Computed values

* trigonal CdS2Zn [P3m1, No. 156]: WC cell volume (4 atoms) 87.54 Å³
* Au5Cu3 [P4/mmm]: r²SCAN+SOC cell volume (8 atoms) 121.6 Å³
* tetragonal NaPb3 [P4/mmm, No. 123]: MACE-MPA-0 (machine-learned potential) (remark: doubtful) cell volume (4 atoms) 119.3 Å³
* CaPd2Si2 [I4/mmm]: DFT-PBEsol cell volume (10 atoms) 170.7 Å³
* monoclinic Au2HgO2 [C2/c, No. 15]: r²SCAN+rVV10 cell volume 346.6 Å³, number of atoms in the cell 20
* Pa2GeO6 [Cm]: DFT (r2SCAN) cell volume (18 atoms) 238.9 Å³
* rhombohedral NiPdPt2 [R-3m, No. 166]: DFT (r2SCAN) cell volume (hexagonal axes) 171.5 Å³, number of formula units Z 3
* L10 FePt: MACE-MPA-0 (machine-learned potential) cell volume (2 atoms) 28.16 Å³, volume per atom 14.08 Å³
* triclinic Al2O6RuV [P-1, No. 2]: r²SCAN+U cell volume (20 atoms) 209.2 Å³
* PrGa2Al2 [I4/mmm]: DFT (r2SCAN) cell volume (Z = 2) 198.4 Å³
* cubic O6Pb2SnTi [Fm-3m, No. 225]: MS2 cell volume (40 atoms) 509.2 Å³
* Sn4N2TeSe [P-6m2]: DFT (r2SCAN) cell volume 166.1 Å³, number of formula units Z 1, volume per atom 20.77 Å³